AlSnSe$_2$ [I4/mcm, tetragonal] by HSE06 hybrid DFT => cell volume per atom 26.7 A^3/atom
ZrFe$_6$Ge$_4$Si$_2$ [P6/mmm, hexagonal] by r2SCAN meta-GGA (remark: doubtful: this method may have relaxed the cell to another structure than the given one) => cell volume per atom 13.6 A^3/atom
Ba2CeNpS6 [P21/c] by HSE06 hybrid DFT => calculated E$_g$^dir 2.11 eV
InCl$_2$Br [C2/m, monoclinic], under +4.5% shear between [010] and [001] by rVV10 => lowest Γ-point phonon frequency excluding acoustic modes (imaginary reported as negative) 52.24 cm⁻¹
melt-quenched amorphous (La$_2$O$_3$)$_{0.449}$(HfO$_2$)$_{0.551}$ by r2SCAN+rVV10 (remark: a learned potential made the glass) => mean Born effective charge of hafnium 4.76 e, mean Born effective charge of lanthanum 4.14 e, mean Born effective charge of oxygen -2.59 e
FeCo$_3$Al$_2$ [P4/mmm, tetragonal] by r2SCAN meta-GGA => r2SCAN work of adhesion to Mg(0001) 2.12 J m-2, γ$_{int}$ with Mg(0001) (r2SCAN) 0.94 J m-2, adhesion-to-cohesion ratio for contact with magnesium (0001) at the r²SCAN level 1.735
NbCoB$_3$ [Cmcm, orthorhombic] by r2SCAN meta-GGA => modulus of rigidity 210 GPa, E-modulus 512 GPa, transverse contraction ratio 0.22, density 7.07 g/cm³, K 301 GPa, universal anisotropy index (5G_V/G$_R$ + K$_V$/K$_R$ − 6) 0.05
CsLaSeS [R3m, rhombohedral] by r2SCAN+rVV10 => electric field gradient V$_{zz}$ at Cs -12.4 ×10²¹ V/m², EFG asymmetry parameter η at the Cs site 0.00, absolute value of the nuclear quadrupole coupling constant of cesium 1.03 MHz, frequency of the uppermost Cs NQR line 0.221 MHz, electric field gradient V$_{zz}$ at La 5.80 ×10²¹ V/m², EFG asymmetry parameter η at the La site 0.00
ScTiCr$_4$ [I$\bar{4}$m2, tetragonal] by r2SCAN meta-GGA => density 5.35 g/cm³
CuGa$_6$Sb$_7$Te$_8$Cl$_{24}$ [P$\bar{1}$, triclinic] by r2SCAN+rVV10 shifted to the HSE06 gap => long-wavelength index of refraction 2.35, electronic dielectric constant 5.51, real part of the complex refractive index at 589 nm 2.63, long-wavelength Δn 0.069, Δn(589 nm) 0.334, threshold energy for direct absorption of 1 per micrometer 2.02 eV
DyPtBi [F-43m] by r2SCAN meta-GGA => NN Dy–Pt separation 2.90 angstrom, NN Pt–Bi separation 2.90 angstrom
BiAuF8 [P21/m] by r2SCAN+rVV10 shifted to the HSE06 gap => calculated optical absorption onset relative to E$_g$ 0.04 eV, threshold energy for direct absorption of 10 per micrometer 2.83 eV, optical absorption coefficient for vertical transitions at a wavelength of 589 nm 0.00 per μm, maximum theoretical PV efficiency for a 0.5-micrometer-thick absorber (direct absorption only) 8.6 %
ZrNbAs [Pmmn, orthorhombic] by r2SCAN meta-GGA => interband imaginary permittivity ε″ at 0.5 eV 78, interband imaginary permittivity ε″ at 0.75 eV 52, interband imaginary permittivity ε″ at 1 eV 34, interband imaginary permittivity ε″ at 1.25 eV 27, interband imaginary permittivity ε″ at 1.5 eV 27, interband imaginary permittivity ε″ at 2 eV 22
Mg$_3$HfCo$_8$ [P3m1, trigonal] by r2SCAN meta-GGA => total DOS at the Fermi energy calculated with SOC 0.78 per eV per atom, cohesive energy including spin-orbit coupling 4.09 eV atom⁻¹
Li$_2$CoN [Immm, orthorhombic] by GGA-PBEsol => density 3.31 g/cm³, energy above the convex hull of competing phases -23 meV/atom, Fermi-level density of states 0.39 per eV per atom
Ag5(AsO4)F2 [Amm2] by r2SCAN+SOC (remark: The undoped crystal's own electrons and holes change the coefficient by 10 μV/K or more up to 10²⁰ per cm³ at 300 K, up to 10²⁰ at 600 K and up to 10²¹ at 900 K, and the second set's often at heavier doping and lower temperature too. Those values, of which some even have their sign reversed, hang on the gap, and on giving electrons and holes the same relaxation time. r2SCAN usually makes a gap too narrow. HSE06 gives these bands a gap of 1.15 eV) => undoped electrical conductivity over relaxation time at 300 K 0.80 ×10¹⁸ per Ω m s, undoped electrical conductivity over relaxation time at 600 K 3.2 ×10¹⁸ per Ω m s, undoped electrical conductivity over relaxation time at 900 K 6.4 ×10¹⁸ per Ω m s
Cu2ZnSiTeSe3 [Cm] by HSE06+SOC => n$_i$(900 K) 1.2e+16 per cm³
Sc$_2$Rh$_2$Ga$_3$Ge [Cm, monoclinic] by r2SCAN meta-GGA => electric field gradient V$_{zz}$ at Ge 6.25 ×10²¹ V/m², EFG asymmetry parameter η at the Ge site 0.47, absolute value of the nuclear quadrupole coupling constant of germanium 29.6 MHz, frequency of the uppermost Ge NQR line 4.85 MHz
delafossite EuCuO$_2$ by r2SCAN+U => volume-specific absorption cross-section σ$_{abs}$/V of a small sphere in H₂O (400–700 nm) 2.5 μm²/μm³, volume-specific absorption cross-section σ$_{abs}$/V of a small sphere in H₂O (700–1350 nm) 6.0 μm²/μm³
WOF$_3$ [C2/m, monoclinic] by r2SCAN+U+rVV10 shifted to the HSE06 gap => long-wavelength index of refraction 2.94, electronic dielectric constant 8.64, long-wavelength Δn 2.362, Δn(589 nm) 0.510, threshold energy for direct absorption of 1 per micrometer 1.01 eV, calculated optical absorption onset relative to E$_g$ 0.30 eV
Mg4IrAg [C2/m] by r2SCAN meta-GGA => elastic constant C$_{44}$ 62.3 GPa, elastic constant C$_{55}$ 43.8 GPa, elastic constant C$_{66}$ 65.9 GPa, elastic constant C$_{15}$ -28.4 GPa, elastic constant C$_{25}$ -6.2 GPa, elastic constant C$_{35}$ 24.9 GPa
YZrCu$_4$Si$_4$ [P4/mmm, tetragonal] by r2SCAN meta-GGA => free-carrier plasma energy without interband screening 4.13 eV, lowest plasmon excitation energy 17.11 eV, plasmonic quality factor −ε$_1$/ε$_2$ at 633 nm 0.00, percentage of solar radiation absorbed by an opaque slab 43 %, T$_{lum}$ (film thickness 10 nm) 22 %, hyperbolic bandwidth 0.00 eV
DyAl$_2$Si$_2$ [P$\bar{3}$m1, trigonal] by r2SCAN+rVV10 => E$_f$ -0.42 eV atom⁻¹
GaAl3N4 [Cm] by r2SCAN meta-GGA (remark: signs depend on the cell's orientation) => optical-phonon contribution to the Pockels tensor element r$_{51}$ 0.93 pm/V, optical-phonon contribution to the Pockels tensor element r$_{11}$ 0.64 pm/V, optical-phonon contribution to the Pockels tensor element r$_{13}$ 0.81 pm/V, optical-phonon contribution to the Pockels tensor element r$_{21}$ -0.65 pm/V, optical-phonon contribution to the Pockels tensor element r$_{33}$ -0.47 pm/V, optical-phonon contribution to the Pockels tensor element r$_{62}$ -0.43 pm/V